First-principles data

## fresnoite-type barium titanium germanate (P4bm)
r²SCAN shifted to the HSE06 gap results
n⊥c (λ = 589 nm): 1.80
n (E ∥ c, λ = 589 nm): 1.87

## MgY2S4 (Pnma)
r²SCAN shifted to the HSE06 gap results
index of refraction along a at a wavelength of 589 nm: 2.32
refractive index along the b axis at 589 nm: 2.34
n (E ∥ c, λ = 589 nm): 2.30